{"formula": "YGa₂", "sg": "P6/mmm", "xc": "LAK", "unit cell volume (3 atoms) [Å³]": 64.40}
{"formula": "Sb₂AlNAs₂", "sg": "I4̄m2", "xc": "PET-MAD-S 1.6 (machine-learned potential)", "remark": "doubtful: it relaxed to a cell whose proportions differ from the given one's by over 8%", "unit cell volume (12 atoms) [Å³]": 278.8}
{"formula": "hexagonal diamond Si", "sg": "P6₃/mmc", "xc": "GGA-PBE", "volume of the conventional unit cell (4 atoms) [Å³]": 81.57}
{"formula": "YScAg₂", "sg": "Fm3̄m", "xc": "vdW-DF3-opt2", "conventional cell volume [Å³]": 345.1, "number of atoms in the cell": 16}
{"formula": "Cu4Mg2SiGeSe4S4", "sg": "Amm2", "xc": "GGA-PBEsol", "conventional cell volume [Å³]": 649.0, "number of formula units Z": 2}
{"formula": "CdMgZnO₃", "sg": "P1", "xc": "MACE-MPA-0 (machine-learned potential)", "conventional cell volume (12 atoms) [Å³]": 165.0, "volume per atom [Å³]": 13.75}
{"formula": "Sc₂Te₃", "sg": "Fddd", "xc": "GGA-PBEsol", "cell volume (80 atoms) [Å³]": 2271}
{"formula": "phi-AgIn₂", "sg": "I4/mcm", "xc": "PET-MAD-S 1.6 (machine-learned potential)", "volume of the conventional unit cell (Z = 4) [Å³]": 270.2, "volume per atom [Å³]": 22.51}
{"formula": "BaAg₂MnS₄", "sg": "I222", "xc": "GGA-PBEsol", "volume of the conventional unit cell [Å³]": 344.7, "number of atoms in the cell": 16}
{"formula": "YTlGeI₆", "sg": "P312", "xc": "mBEEF", "unit cell volume (9 atoms) [Å³]": 406.1}
{"formula": "Zr₃ON", "sg": "R3̄", "xc": "HISS", "conventional cell volume (hexagonal axes) [Å³]": 426.1, "number of formula units Z": 6}
{"formula": "CrFe₄Ir", "sg": "F4̄3m", "xc": "r²SCAN", "conventional cell volume (Z = 4) [Å³]": 302.9}